Simulation summary

r²SCAN predicts that Hf$_{5}$Fe$_{4}$In (P4/mmm, no. 123) has a number of 5p electrons per indium atom in filled states of 2.4 and a DOS-weighted average of E − E$_{F}$ over occupied In 5p states of -3.19 eV.
r2SCAN+SOC predicts that Zn substituting for Al (next to 6 Al and 8 Ru) in Ru3PtAl4 (Pmmm) (1 in 16) has a near-Fermi-level density of states (DOS, window half-width ≈ 0.4 eV) of 0.536 states/eV per atom.
r2SCAN+rVV10 predicts that SiAsSe$_{3}$ (R$\bar{3}$, no. 148) (evaluated at temperature T = 300 K) has a phonon frequency below which 50% of the heat is carried of 34 cm⁻¹ and a phonon frequency below which 90% of the heat is carried of 96 cm⁻¹.
r²SCAN predicts that RbAu$_{2}$Tl$_{2}$ (C2/m, no. 12) has a σ$_{abs}$/V for a small spherical nanoparticle in water at λ = 400–700 nm of 22 μm²/μm³ and a σ$_{abs}$/V for a small spherical nanoparticle in water at λ = 700–1350 nm of 7.1 μm²/μm³.
r²SCAN predicts that Ba$_{5}$SrO$_{6}$ (C2/m, no. 12) has an ε$_{∞}$ of 3.84, an ionic part of the relative permittivity of 44.1, a refractive index of 1.96, a birefringence of 0.000, a sub-bandgap reflectance of 0.105 and an electronic dipole polarizability of 28.7 Å³ per formula unit.
r²SCAN predicts that Ba$_{2}$ZnSe$_{2}$F$_{2}$ (P$\bar{4}$m2, no. 115) has an ω$_{LO}$,max of 355 cm⁻¹.
r2SCAN+rVV10 gives Y$_{6}$MgTe$_{8}$ (Fm$\bar{3}$m, no. 225) a main component V$_{zz}$ of the EFG tensor at Y of 0.45 ×10²¹ V/m², a η$_{Q}$(Y) of 0.32 and a main component V$_{zz}$ of the EFG tensor at Mg of 0.00 ×10²¹ V/m².
HSE12 gives C$_{8}$H$_{18}$N$_{2}$Te$_{4}$ (C2/m, no. 12) (biaxial ε$_{∥}$ = -1.5%, (100) plane) a computed lowest direct band-gap energy E$_{dir}$ of 2.120 eV and a hole effective mass (harmonic mean over directions) of 0.941 m_e.
r²SCAN gives TiPtGa (P6$_{3}$/mmc, no. 194) an ε$_{2}$^inter(3 eV) of 12 and an ε$_{2}$^inter(5 eV) of 9.2.
r²SCAN gives NbO2 (I41/a) a vibrational free energy at 50 K of 68 meV atom⁻¹, a vibrational free energy at 100 K of 67 meV atom⁻¹, a vibrational free energy at 200 K of 59 meV atom⁻¹, a vibrational free energy at 298 K of 45 meV atom⁻¹, a vibrational free energy at 600 K of -36 meV atom⁻¹ and a vibrational free energy at 1000 K of -199 meV atom⁻¹.
rSCAN predicts that Bi$_{2}$Se (P$\bar{3}$m1, no. 164) has a computed E$_{g}$ of 0.0 eV.
r2SCAN+rVV10 gives BiIn$_{2}$Se$_{4}$I (Pnma, no. 62) (evaluated at temperature T = 300 K) a lattice contribution to the b-axis thermal conductivity of 1.3 W/(m K).
r²SCAN predicts that ScV3O9 (C2/c) has an elastic constant C$_{46}$ of 1.6 GPa.
PBEsol gives TiNi2Al (Fm-3m) (-0.8% biaxial strain in the (001) plane) a near-Fermi-level density of states (DOS, window half-width ≈ 0.2 eV) of 0.850 states/eV per atom, a mean Fermi velocity ⟨v$_{F}$⟩ of 2.975 10⁵ m/s, an elastic strain energy of 1.054 meV atom⁻¹ and a mean biaxial stress (tension positive) of -1.423 GPa.
HSE12s predicts that a (001)-oriented surface of LaNiCu$_{2}$ (P$\bar{1}$, no. 2) (film thickness 6.0 Å) has a near-Fermi-level density of states (DOS, window half-width ≈ 0.2 eV) of 0.764 states/eV per atom.
r2SCAN shifted to the HSE06 gap + SOC predicts that sodium diuranate (C2/m, no. 12) has an optical absorption edge at 1 μm⁻¹ (direct transitions only) of 3.51 eV, a computed excess of the optical onset over the energy gap of 0.39 eV, an optical absorption edge at 10 μm⁻¹ (direct transitions only) of 4.25 eV, an absorption coefficient at 589 nm from direct transitions of 0.00 per μm and an ideal PCE at 0.5 μm absorber thickness (direct transitions only) of 1.2 %.
r²SCAN gives a (001)-oriented surface of GdCu$_{2}$Si$_{2}$ (I4/mmm, no. 139) (top layer Si, then 2 Cu) a workfunction of 4.8 eV.
r²SCAN predicts that the (111) surface of Pt2Al (Fm-3m) has a γ$_{surf}$ of 1.8 J/m².
r2SCAN+rVV10 predicts that P-3m1 Sb2Te(0001) on Fm-3m Rb2PbCl6(111) (remark: this method failed a lab check: work of separation) has an ideal work of separation (W$_{sep}$) of 0.54 J/m².
N12 gives SrZnBiF (P4/nmm) (+1% biaxial strain in the (001) plane) a cell volume per atom of 23 Å³/atom.
r²SCAN gives Ba$_{2}$SbSnP (P2$_{1}$/m, no. 11) (remark: doubtful) a c of 11.10 Å.
r²SCAN gives V2FeB2 (Immm) a total magnetic moment per atom of 0.4 Bohr magnetons per atom.
r²SCAN gives Hf2Ni on ZnSe(001) an energy per unit interface area of -0.04 J/m².
r²SCAN gives YPtCrO$_{6}$ (P$\bar{3}$1c, no. 163) a log-log slope of magnetic moment versus volume of 1.11.